Calculated properties

r²SCAN predicts that a disordered solid solution of Ag0.5Cu1.5ZnSiS4 (Pc, monoclinic) has a ΔH_f of -0.7 eV/atom.

r²SCAN gives Fe4AlSi3 (P4/mmm, tetragonal) a ΔH_f of -0.3 eV/atom.

r²SCAN predicts that Na5LuMo4O16 (I41/a, tetragonal) has a ΔH_f of -2.4 eV/atom.

r²SCAN predicts that Ti4RhIn3 (P4/mmm, tetragonal) has a ΔH_f of -0.4 eV/atom.

SOGGA gives Mg3WRh4 (I4/mmm, tetragonal) (remark: doubtful: it includes the strain energy of another functional's geometry) a ΔH_f of -0.4 eV/atom.

r2SCAN+U predicts that Ni16ZrSi15O48 (P1, triclinic) has a ΔH_f of -2.4 eV/atom.

r2SCAN+rVV10 gives ZnNi2Te3 (P21/m, monoclinic) a ΔH_f of -0.2 eV/atom.

r²SCAN predicts that PtSnO4 (Pmn21, orthorhombic) has a ΔH_f of -1.2 eV/atom.

r2SCAN+rVV10 predicts that BiSAt (P21/m) has a ΔH_f of -0.4 eV/atom.

r2SCAN+U+rVV10 gives chalcophanite (ZnMn3O7·3H2O) a ΔH_f of -1.5 eV/atom.

WC gives CsCrS2O8 (P-3) (remark: doubtful: it includes the strain energy of another functional's geometry) a ΔH_f of -1.7 eV/atom.

r²SCAN gives ZrCoPtIn (F-43m) a ΔH_f of -0.7 eV/atom.